Computed values

With HSE06, we obtain for UTlSe2Cl (P21/m, #11) a calculated min. direct gap of 2.46 eV. With HSEsol, we obtain for ErPt (Pnma) a calculated electronic band gap of 0.0 eV.